Computed values

At the PBEsol level, Sn3Si3C4Ge2 in Cm shows a unit cell volume of 392.6 Å³, a number of formula units Z of 2 and a volume per atom of 16.36 Å³.
According to r²SCAN, CoAu2CuSn4 in P3m1 has a unit cell volume (Z = 1) of 160.2 Å³.
At the r²SCAN level, ScAlN2 in Pmc21 (remark: doubtful: it relaxed to a cell whose proportions differ from the given one's by over 8%) shows a volume of the conventional unit cell of 97.44 Å³ and a number of formula units Z of 2.
According to r²SCAN, Pb2MgN6C6O6 in R-3 has a volume of the conventional unit cell (hexagonal axes, 63 atoms) of 680.2 Å³.
At the r2SCAN+D4 level, LaAcMo2N6 in Pm shows a volume of the unit cell of 133.1 Å³ and a number of atoms in the cell of 10.
At the r²SCAN level, ScO2 in Immm shows a unit cell volume (12 atoms) of 159.5 Å³ and a volume per atom of 13.29 Å³.
At the PBE level, BC8 Si shows a conventional cell volume (16 atoms) of 295.5 Å³.
According to LDA, Cu2GaBSe4 in I-4 has a cell volume V (Z = 2) of 298.1 Å³.